Within r2SCAN+rVV10, monoclinic MgAg₂GeSe₄ (No. 7) is found to have a volume of the conventional unit cell of 407.2 Å³, a number of atoms in the cell of 16 and a volume per atom of 25.45 Å³.